DFT results

crystal  symmetry  functional  remark  result
InGaAl5As7  Cm  GFN1-xTB (tight binding)  -  volume of the unit cell 629.7 Å³; number of atoms in the cell 28
hexagonal Lu2GaAlO6 (lutetium gallium aluminum oxide)  P-6m2  DFT-LDA  -  volume of the unit cell 113.1 Å³; number of formula units Z 1
orthorhombic Ca3Ni2O7 (calcium nickel oxide)  Cmc21  r2SCAN meta-GGA  -  volume of the unit cell (Z = 4) 518.9 Å³
cubic Fr2RbBiH6 (francium rubidium bismuth hydride)  Fm-3m  HSE12  -  volume of the unit cell 990.8 Å³; number of formula units Z 4
tetragonal CaCo4Si6 (calcium cobalt silicide)  I-42m  r2SCAN meta-GGA  -  volume of the unit cell (22 atoms) 298.3 Å³
orthorhombic GeHf2Si  Pmn21  r2SCAN meta-GGA  -  volume of the unit cell 140.1 Å³; number of formula units Z 2
hexagonal phosphorus(III) chloride  P63  PBEsol+D3(BJ)  -  volume of the unit cell 206.8 Å³; number of formula units Z 2; volume per atom 25.85 Å³
Ni2GeSi  Pmn21  PET-OMat-S (machine-learned potential)  -  volume of the unit cell 102.9 Å³; number of atoms in the cell 8; volume per atom 12.87 Å³
rhombohedral MgO6SnTiZn  R3  MACE-MPA-0 (machine-learned potential)  -  volume of the unit cell (hexagonal axes) 340.3 Å³; number of atoms in the cell 30
WSeTe  P-6m2  rev-vdW-DF2  -  volume of the unit cell (Z = 2) 137.5 Å³
cupric molybdate-III  -  HSE12  not the ground state  volume of the unit cell 135.8 Å³; number of atoms in the cell 12
SrCdSb2  C2/m  r2SCAN+rVV10  -  volume of the unit cell (Z = 4) 471.2 Å³
TiFe  Pm-3m  GGA-PBEsol  -  volume of the unit cell (2 atoms) 24.80 Å³
tetragonal SSc4Se4  I4/m  GGA-PBEsol  -  volume of the unit cell 372.1 Å³; number of atoms in the cell 18
Sc12SbAsSe10  C2/m  PET-OMat-S (machine-learned potential)  -  volume of the unit cell (Z = 2) 1010 Å³
orthorhombic TiTaSi4 (titanium tantalum silicide)  F222  rev-vdW-DF2  -  volume of the unit cell (Z = 4) 347.8 Å³
InAu2Bi  Amm2  GGA-PBEsol  -  volume of the unit cell 188.3 Å³; number of atoms in the cell 8; volume per atom 23.54 Å³
IrNiSi2  Pmn21  DFT-LDA  -  volume of the unit cell (Z = 2) 103.9 Å³
monoclinic ClO3RbU  P21/m  r2SCAN+SOC  -  volume of the unit cell 254.2 Å³; number of formula units Z 2
pyrochlore lutetium dititanate  Fd-3m  r2SCANh  -  volume of the unit cell 994.4 Å³; number of atoms in the cell 88
Cd5SSe2Te2  R3m  PET-OMAD-S (machine-learned potential)  -  volume of the unit cell (hexagonal axes) 707.8 Å³; number of formula units Z 3
HfPt3S3Se5  Pm  r2SCAN+D3(BJ)  -  volume of the unit cell 260.8 Å³; number of formula units Z 1
cubic Y2TiAlO6 (yttrium titanium aluminum oxide)  Fm-3m  GGA-PBE  -  volume of the unit cell (Z = 4) 440.5 Å³
orthorhombic intermetallic Zr3Ta  Pmmn  r2SCAN meta-GGA  -  volume of the unit cell 174.2 Å³; number of formula units Z 2